- Sr7Ir4O19 [No. 2], neutral oxygen vacancy, O-rich chemical potentials, position 2i, (x, y, z) = (0.18, 0.4, 0.11): r2SCAN meta-GGA defect formation energy 2.03 eV
- ordered In0.75Al0.25N [No. 25], neutral nitrogen vacancy (next to 4 In), 32 atoms per supercell, pure elements as reference: HSE06 hybrid DFT (remark: doubtful: it includes the strain energy of another functional's geometry) defect formation energy 1.88 eV
- Ca2RhPt3Sn4 [No. 115], neutral platinum-on-tin antisite (site 2 of 3), 30 atoms per supercell, pure elements as reference: rev-vdW-DF2 (remark: doubtful: it includes the strain energy of another functional's geometry) defect formation energy 0.12 eV
- ordered AgIn0.5Al0.5O2 [No. 10], neutral oxygen vacancy, under oxygen-rich conditions: r2SCAN meta-GGA defect formation energy 3.59 eV
- Ag6Mo2O7F3Cl [No. 156], neutral fluorine vacancy, 38 atoms per supercell, pure elements as reference: DFT (PBEsol) defect formation energy 4.12 eV
- ZnAl2GeN4 [No. 121], neutral aluminum vacancy, under aluminum-rich conditions: r2SCAN meta-GGA defect formation energy 9.41 eV
- tetragonal MgF2, neutral fluorine vacancy, under fluorine-rich conditions: r2SCAN meta-GGA defect formation energy 7.30 eV
- CoCu2Al3 [P3m1], neutral Al vacancy (next to 9 Al and 3 Cu), 54-atom cell, from the pure elements: DFT (PBEsol) defect formation energy 1.07 eV
- Tl2Au4S3 [No. 59], neutral interstitial hydrogen atom, 36 atoms per supercell, pure elements as reference: r2SCAN meta-GGA defect formation energy 1.58 eV
- CoNi6Ge4 [P3m1], neutral Ge interstitial, 33-atom cell, from the pure elements: vdW-DF3-opt2 (remark: doubtful: it includes the strain energy of another functional's geometry) defect formation energy 0.49 eV
- ordered Zr0.25Ti0.75Si0.875Ge0.125 [No. 8], neutral titanium vacancy (site 4 of 5), 32 atoms per supercell, pure elements as reference: r2SCAN+SOC (remark: doubtful: it includes the strain energy of another functional's geometry) defect formation energy 3.37 eV
- HfZrAuAg [No. 99], neutral zirconium-on-hafnium antisite, 32 atoms per supercell, pure elements as reference: DFT-LDA (remark: doubtful: it includes the strain energy of another functional's geometry) defect formation energy -0.03 eV
- PdCuZn2 [No. 123], neutral copper-on-zinc antisite, 32 atoms per supercell, pure elements as reference: DFT-LDA (remark: doubtful: it includes the strain energy of another functional's geometry) defect formation energy 0.46 eV
- ordered MoS0.5Se0.25Te1.25 [No. 156], neutral molybdenum vacancy (site 2 of 4), 36 atoms per supercell, pure elements as reference: r2SCAN+rVV10 (remark: doubtful: two programs disagree under rev-vdW-DF2) defect formation energy 3.69 eV
- Y3Ni7B2 [No. 194], neutral nickel vacancy, 2a site (0, 0, 0), Ni-rich conditions: r2SCAN meta-GGA defect formation energy 2.04 eV
- Ga6PAs2Sb3 [P3m1], neutral H interstitial, 36-atom cell, from the pure elements: HSE06 hybrid DFT (remark: doubtful: it includes the strain energy of another functional's geometry) defect formation energy 1.56 eV